DFT results

DD-r2SCANH gives AlSCl (No. 12) a theoretical band gap of 6.20 eV. r2SCAN meta-GGA gives Ag2BeSnS4(110) (No. 121) (terminated by half a plane of Ag over S) a surface energy of 0.44 J/m².